Q: What does r²SCAN give for K4CaC3N6 [R-3m, #166]?
A: The unit cell volume (hexagonal axes, 42 atoms) is 691.7 Å³.

Task: estimate the r²SCAN result for Sc5P4S [I4/m, #87].
Answer: unit cell volume 371.4 Å³ and number of formula units Z 2

Q: What does PBEsol give for La2NSeF [C2/m]?
A: The unit cell volume (20 atoms) is 428.8 Å³.

Task: estimate the PBE+D3 result for alpha-Al2O3 [R-3c].
Answer: unit cell volume (hexagonal axes, 30 atoms) 258.0 Å³

Task: estimate the PBE result for cesium barium indium selenide (CsBaInSe3) [Cmcm, #63].
Answer: unit cell volume 973.4 Å³, number of atoms in the cell 24 and volume per atom 40.56 Å³

Task: estimate the BEEF-vdW result for titanium molybdenum nitride (TiMo2N4) [Pnnm, #58].
Answer: unit cell volume 149.0 Å³ and number of atoms in the cell 14

Task: estimate the LDA result for magnesium selenide [Pmmn, #59].
Answer: unit cell volume (12 atoms) 325.8 Å³ and volume per atom 27.15 Å³

Task: estimate the PET-OMat-S (machine-learned potential) result for intermetallic Y4AgIn [P4/mmm, #123].
Answer: unit cell volume (Z = 1) 169.1 Å³

Task: estimate the PBEsol result for tantalum mononitride [P63mc, #186].
Answer: unit cell volume (4 atoms) 51.10 Å³ and volume per atom 12.77 Å³

Q: What does r²SCAN give for Ba5Ge2Si [I4/mcm, #140]?
A: The unit cell volume (32 atoms) is 1215 Å³.

Q: What does PET-OMat-S (machine-learned potential) give for A-type samarium(III) oxide?
A: The unit cell volume is 74.76 Å³, the number of atoms in the cell is 5 and the volume per atom is 14.95 Å³.

Q: What does r²SCAN give for stannous oxide [P213, #198]?
A: The unit cell volume is 145.4 Å³ and the number of atoms in the cell is 8.